r2SCAN+SOC run on InAl₂As₃ [Cc] finished: undoped electrical conductivity over relaxation time at 900 K = 0.00023 ×10¹⁸ per Ω m s